1. Ca2CuAu4Al3 (P-4m2): r2SCAN hull distance 61 meV per atom, E_coh per atom 3.85 eV/atom, N(E_F) 0.44 per eV per atom, band value of the electronic specific heat coefficient 10.4 mJ/(mol K²), volumetric mass density 8.45 g/cm^3, E_form (SOC) -0.619 eV/atom
2. Cu2Fe3PdO8 (R-3m): r2SCAN+U hull distance 101 meV per atom, N(E_F) 0.32 per eV per atom, band value of the electronic specific heat coefficient 10.5 mJ/(mol K²), volumetric mass density 5.75 g/cm^3